We ran r2SCAN+rVV10 on Tl2CeSb2S6 (space group C2/m) and found that its volume is 28 Å³/atom. We ran r2SCAN on V6MoAl (space group Pm-3) and found that its volume is 14 Å³/atom. We ran HSE06 on LiCu2TaSeS3 (space group C2) and found that its volume is 24 Å³/atom. We ran r2SCAN on Fe3Pt12Ga (space group P4/mmm, no. 123) and found that its volume is 15 Å³/atom. When Hg3SSe2 (space group Cc, no. 9) is calculated with Stillinger-Weber (force field), the volume is 27 Å³/atom. When Pt2Ge3 (space group Pnma, no. 62) is calculated with r2SCAN+rVV10, the volume is 17 Å³/atom. When Pd3IrGe4 (space group C2/m) is calculated with MACE-MPA-0 (machine-learned potential), the volume is 17 Å³/atom. We ran r2SCAN on TiNiGe (space group P-62m) (+0.8% biaxial strain in the (10-10) plane) and found that its volume is 14 Å³/atom. We ran LDA on ordered K0.5Na0.5Ta0.5Nb0.5S3 (space group P1, no. 1) and found that its volume is 21 Å³/atom. When Eu2H5 (space group I41/amd) is calculated with r2SCAN, the volume is 12 Å³/atom. We ran r2SCAN on Zn6Ga2Al (space group P-1) and found that its volume is 15 Å³/atom. When Hg5Pb (space group Pmmn) is calculated with r2SCAN+rVV10, the volume is 25 Å³/atom.